Computed values

1. trigonal Ge₃NiPt₂Zr₃ (P3m1, no. 156): DFT-PBEsol conventional cell volume 165.1 Å³, number of formula units Z 1
2. orthorhombic AuBr₃Cs₂Rb₂ (Cmmm, no. 65): WC conventional cell volume (Z = 2) 669.0 Å³, volume per atom 41.81 Å³
3. orthorhombic Cu₃PtSr₂ (Pmm2, no. 25): DFT-r2SCAN conventional cell volume 133.1 Å³, number of formula units Z 1
4. hexagonal Al₃IrMg₂ (P6₃/mmc, no. 194): MACE-MPA-0 (machine-learned potential) conventional cell volume (12 atoms) 201.5 Å³, volume per atom 16.79 Å³
5. rhombohedral BiNi₄O₈ (R-3m, no. 166): DFT-r2SCAN conventional cell volume (hexagonal axes) 475.4 Å³, number of formula units Z 3
6. Ta3Al2C3Si2 (R3m): DFT-PBEsol conventional cell volume (hexagonal axes, 30 atoms) 382.6 Å³
7. LiCo2IO6 (R3): CHGNet 0.3.0 (machine-learned potential) (remark: doubtful: the cells may differ in a second way, such as a distortion that only some of them made, so their differences needn't come from the stated change) conventional cell volume (hexagonal axes, 30 atoms) 312.2 Å³
8. defect chalcopyrite Al₂CdSe₄ (I-4, no. 82): vdW-DF-cx conventional cell volume 362.9 Å³, number of formula units Z 2
9. rhombohedral NiO₆PtSr₃ (R-3c, no. 167): DFT-r2SCAN conventional cell volume (hexagonal axes) 890.3 Å³, number of atoms in the cell 66
10. YNb2C3 (P-3m1): DFT-r2SCAN conventional cell volume 75.18 Å³, number of formula units Z 1
11. tetragonal BeS₄Zn₃ (I-42m, no. 121): DFT-r2SCAN conventional cell volume 290.4 Å³, number of formula units Z 2, volume per atom 18.15 Å³
12. tetragonal Al₃Cr (I4/mmm, no. 139): DFT (LDA) conventional cell volume 109.6 Å³, number of atoms in the cell 8